Cs<sub>5</sub>SeI<sub>3</sub> [P6<sub>3</sub>/mcm] | r2SCAN+rVV10 (remark: the crystal is unstable) | reaction energy for release of solid iodine 3.34 eV per I atom